DFT results

Crystal	Space group	System	Method	Remark	Result
RbTlBr2	P4/mmm	-	r2SCAN+rVV10	-	elastic constant (C11) 39.8 GPa; elastic constant (C12) 17.3 GPa; elastic constant (C13) 13.6 GPa; elastic constant (C33) 44.1 GPa; elastic constant (C44) 10.7 GPa; elastic constant (C66) 15.7 GPa
PbSnS₂	R3m	Sb(S) defect (6-fold site), 1 in every 14 substituted	DFT (LDA)	doubtful: it includes the strain energy of another functional's geometry	substitution energy 1.46 eV
epsilon-Cu₃Sn (001) surface	Pmmn	d_slab = 9.6 Å	hybrid DFT (HSE06)	doubtful: it includes the strain energy of another functional's geometry	surface energy 0.88 J/m²
tetragonal LaFeAsO	-	temperature: 300 K	DFT (r2SCAN)	-	lattice thermal conductivity (a) 14 W/(m K); lattice thermal conductivity (b) 14 W/(m K); lattice thermal conductivity (c) 6.1 W/(m K)
ScPt2In	Cmcm	-	DFT (r2SCAN)	-	interband ε2 (3 eV) 12; interband ε2 (5 eV) 11
FeCoHfSi₂	I-4m2	neutral Co(Fe) defect, simulation box of 25 atoms	hybrid DFT (HSE06)	-	density of states within about 0.4 eV of the Fermi level 0.279 states/eV per atom
LiZn₂GaSe₄	I-42m	-	r2SCAN + SOC	-	valence split off energy 0.38 eV; valence spin splitting 0.00 meV; valence spin splitting coefficient α 0.09 eV Å; conduction spin splitting 0.00 meV
TiAuIn2	P4/mmm	-	DFT-PBEsol	-	lowest optical phonon at the zone centre (negative if imaginary) 59.24 cm⁻¹
Na₃I₂Br	Immm	-	r2SCAN+rVV10	-	electrons per atom (filled shells, I 5p) 5.7; band centre from the valence band top (filled shells, I 5p) -0.99 eV; electrons per atom (filled shells, Br 4p) 5.7; band centre from the valence band top (filled shells, Br 4p) -1.61 eV
Cd₃W₂N₆	I4/mmm	-	DFT-PBEsol	-	density of states within about 0.4 eV of the Fermi level 0.144 states/eV per atom
C₆H₇NO₃	P2₁/m	-	hybrid DFT (HSE06)	-	calculated band gap 4.23 eV
MoPt₃	P6₃/mmc	-	DFT (LDA)	doubtful: it includes the strain energy of another functional's geometry	energy of formation -0.26 eV per atom